Simulation summary

Holes in Mo₂Ba₃O₉ in #167 was studied in r2SCAN with spin–orbit coupling (remark: The holes are so heavy that they may hop rather than move in bands, which the calculation assumes), where its Seebeck coefficient at 300 K and a carrier concentration of 1e+18 cm⁻³ equals 699 μV/K, its Seebeck coefficient at 300 K and a carrier concentration of 1e+19 cm⁻³ equals 501 μV/K, its Seebeck coefficient at 300 K and a carrier concentration of 1e+20 cm⁻³ equals 302 μV/K and its Seebeck coefficient at 300 K and a carrier concentration of 1e+21 cm⁻³ equals 107 μV/K.
Mg₃PbCs₄F₁₂ in #166 was studied in r2SCAN shifted to the HSE06 gap with spin–orbit coupling, where its direct absorption onset at α = 1 μm⁻¹ equals 6.31 eV, its calculated excess of the optical onset over the energy gap equals 0.37 eV, its direct absorption onset at α = 10 μm⁻¹ equals 6.31 eV, its α at 589 nm (direct transitions only) equals 0.00 per μm and its photovoltaic efficiency limit of a 0.5 μm film from direct optical transitions equals 0.0 %.
Within DFT (r2SCAN), RePbF₆ in #148 (remark: doubtful: it relaxed to a cell whose proportions differ from the given one's by over 8%) is found to have a lowest zone-center optical phonon frequency (negative if imaginary) of 81.30 cm^-1.
C₁₆H₁₉BrO₃S in #2 was studied in r2SCAN+rVV10, where its 2p orbital population per C atom (occupied states) equals 2.8, its carbon 2p band centre (filled states only, valence band top at zero) equals -4.80 eV, its 1s orbital population per H atom (occupied states) equals 0.7, its hydrogen 1s band centre (filled states only, valence band top at zero) equals -5.03 eV, its 2p orbital population per O atom (occupied states) equals 4.5 and its oxygen 2p band centre (filled states only, valence band top at zero) equals -4.13 eV.
Holes in orthorhombic TaAgO₃ was studied in HSE06 with spin–orbit coupling, where its Seebeck coefficient at 300 K and a carrier concentration of 1e+18 cm⁻³ equals 672 μV/K, its Seebeck coefficient at 300 K and a carrier concentration of 1e+19 cm⁻³ equals 476 μV/K, its Seebeck coefficient at 300 K and a carrier concentration of 1e+20 cm⁻³ equals 302 μV/K and its Seebeck coefficient at 300 K and a carrier concentration of 1e+21 cm⁻³ equals 178 μV/K.
Within DFT (r2SCAN), La₂Li₂Si₃ in #63 is found to have a shear modulus G of 48.4 GPa, an E of 116 GPa, a Poisson coefficient of 0.20, a theoretical density of 4.23 g/cc, a bulk modulus B of 65.4 GPa and a universal elastic anisotropy (AU) of 0.27.
Within r2SCAN+rVV10 with HSE06 band edges, the CaCd₂P₂(0001)/rhombohedral MoS₂(0001) heterojunction is found to have a valence band discontinuity ΔEv (positive if higher in CaCd₂P₂) of 0.91 eV and a conduction band discontinuity ΔEc (positive if higher in CaCd₂P₂) of 1.11 eV.
Mn₄VHf in #160 was studied in DFT (r2SCAN), where its absolute value of eQV_zz/h at the vanadium nucleus equals 0.435 MHz and its highest NQR transition frequency for V equals 0.093 MHz.
Ni2Ge on c-BN(110) was studied in DFT (r2SCAN), where its interface energy equals 3.72 J/m2.
Within DFT (r2SCAN), BaAuGe in P63/mmc is found to have a Fermi-level density of states g(EF) in the presence of SOC of 0.77 per eV per atom.
Within DFT (r2SCAN), CuPd₅P in #123 is found to have a shear modulus G of 56 GPa and an E of 153 GPa.
Within DFT (r2SCAN), Mn₂SrS₄ in #43 (at T = 300 K) is found to have a phonon frequency below which 50% of the heat is carried of 39 cm^-1 and a phonon frequency below which 90% of the heat is carried of 111 cm^-1.
Within DFT (r2SCAN), HfPt₂Si in #63 is found to have a mean imaginary part of the interband dielectric function from 800 to 2500 nm of 11.
Within DFT (r2SCAN), K3LuF6 in C2/m is found to have a 2p orbital population per F atom (occupied states) of 5.7 and a fluorine 2p band centre (filled states only, valence band top at zero) of -1.91 eV.
Within GW (G0W0@r2SCAN), MgBa₃Ge₂O₈ in #164 is found to have a calculated Eg of 6.8 eV.
Within DFT (r2SCAN), HfCo6Ga6 in Immm is found to have a resistivity × MFP, worst axis of 110 ×10⁻¹⁶ Ω m².